Simulation summary

compound, space group, method, divalent-to-trivalent valence transition energy [eV per ion], divalent-to-trivalent volume collapse [%]
Eu2Pd5AuH, "Ima2, orthorhombic", r2SCAN+U, -0.16, 3.7